Al9Fe2La [I41/amd]; r²SCAN; Al 3p PDOS per atom integrated over occupied states: 2.2; centre of gravity of the occupied Al 3p states with respect to the Fermi energy: -4.05 eV
Al13Pd2 [P-1]; r²SCAN; Pd 4d PDOS per atom integrated over occupied states: 9.3; centre of gravity of the occupied Pd 4d states with respect to the Fermi energy: -4.31 eV; Al 3p PDOS per atom integrated over occupied states: 2.1; centre of gravity of the occupied Al 3p states with respect to the Fermi energy: -4.57 eV
K2(OH)Cl [P21/m]; r²SCAN; Cl 3p PDOS per atom integrated over occupied states: 5.8; band center ε_3p − E_VBM of occupied Cl states: -1.61 eV
Mg7Zn5 [C2/m]; r²SCAN; Zn 3d PDOS per atom integrated over occupied states: 10; centre of gravity of the occupied Zn 3d states with respect to the Fermi energy: -7.71 eV
C11H11BrN2O2S [P-1]; r²SCAN+rVV10; C 2p PDOS per atom integrated over occupied states: 2.6; band center ε_2p − E_VBM of occupied C states: -5.88 eV; H 1s PDOS per atom integrated over occupied states: 0.6; band center ε_1s − E_VBM of occupied H states: -6.52 eV; O 2p PDOS per atom integrated over occupied states: 4.1; band center ε_2p − E_VBM of occupied O states: -5.50 eV
Sr2La4Sn3O2 [I4/mmm]; r²SCAN; Sn 5p PDOS per atom integrated over occupied states: 3.4; centre of gravity of the occupied Sn 5p states with respect to the Fermi energy: -1.15 eV; O 2p PDOS per atom integrated over occupied states: 4.8; centre of gravity of the occupied O 2p states with respect to the Fermi energy: -4.40 eV
C2Nb3P [P63/mmc]; r²SCAN; Nb 4d PDOS per atom integrated over occupied states: 4.0; C 2p PDOS per atom integrated over occupied states: 3.2; centre of gravity of the occupied C 2p states with respect to the Fermi energy: -4.55 eV; P 3p PDOS per atom integrated over occupied states: 3.5; centre of gravity of the occupied P 3p states with respect to the Fermi energy: -4.30 eV
AcAlMoO6 [P312]; r²SCAN; Mo 4d PDOS per atom integrated over occupied states: 3.3; band center ε_4d − E_VBM of occupied Mo states: -4.20 eV; O 2p PDOS per atom integrated over occupied states: 4.9; band center ε_2p − E_VBM of occupied O states: -2.12 eV
BaSr3Pd8 [R3m]; r²SCAN; Ba 5p PDOS per atom integrated over occupied states: 5.9; centre of gravity of the occupied Ba 5p states with respect to the Fermi energy: -13.83 eV; Pd 4d PDOS per atom integrated over occupied states: 9.5; centre of gravity of the occupied Pd 4d states with respect to the Fermi energy: -2.71 eV
Cu2Ga [P-62m]; r²SCAN; Cu 3d PDOS per atom integrated over occupied states: 9.7; centre of gravity of the occupied Cu 3d states with respect to the Fermi energy: -3.63 eV; Ga 4s PDOS per atom integrated over occupied states: 1.2; centre of gravity of the occupied Ga 4s states with respect to the Fermi energy: -7.44 eV; Ga 4p PDOS per atom integrated over occupied states: 2.8; centre of gravity of the occupied Ga 4p states with respect to the Fermi energy: -4.38 eV
AlGa8Zn2 [C2/m]; r²SCAN; Zn 3d PDOS per atom integrated over occupied states: 9.9; centre of gravity of the occupied Zn 3d states with respect to the Fermi energy: -7.91 eV; Ga 4s PDOS per atom integrated over occupied states: 1.2; centre of gravity of the occupied Ga 4s states with respect to the Fermi energy: -5.90 eV; Ga 4p PDOS per atom integrated over occupied states: 2.0; centre of gravity of the occupied Ga 4p states with respect to the Fermi energy: -3.87 eV
HfIn3Zr2 [Cmmm]; r²SCAN; In 5p PDOS per atom integrated over occupied states: 2.3; centre of gravity of the occupied In 5p states with respect to the Fermi energy: -2.92 eV
Bi4O11Ta2 [P-1]; r²SCAN; Bi 6s PDOS per atom integrated over occupied states: 1.8; band center ε_6s − E_VBM of occupied Bi states: -8.13 eV; Bi 6p PDOS per atom integrated over occupied states: 1.3; band center ε_6p − E_VBM of occupied Bi states: -3.72 eV; Ta 5d PDOS per atom integrated over occupied states: 2.3; band center ε_5d − E_VBM of occupied Ta states: -3.99 eV
C14H8CuN8 [Cc]; r²SCAN+rVV10; H 1s PDOS per atom integrated over occupied states: 0.7; band center ε_1s − E_VBM of occupied H states: -6.13 eV
Cu8Sn4Sr3 [P63mc]; r²SCAN; Cu 3d PDOS per atom integrated over occupied states: 9.8; centre of gravity of the occupied Cu 3d states with respect to the Fermi energy: -3.02 eV; Sn 5s PDOS per atom integrated over occupied states: 1.6; centre of gravity of the occupied Sn 5s states with respect to the Fermi energy: -7.56 eV; Sn 5p PDOS per atom integrated over occupied states: 3.7; centre of gravity of the occupied Sn 5p states with respect to the Fermi energy: -2.53 eV
In5LaNi2 [Immm]; r²SCAN; La 5d PDOS per atom integrated over occupied states: 2.0; centre of gravity of the occupied La 5d states with respect to the Fermi energy: -2.20 eV; La 4f PDOS per atom integrated over occupied states: 0.2; centre of gravity of the occupied La 4f states with respect to the Fermi energy: -1.29 eV; Ni 3d PDOS per atom integrated over occupied states: 8.9; centre of gravity of the occupied Ni 3d states with respect to the Fermi energy: -1.82 eV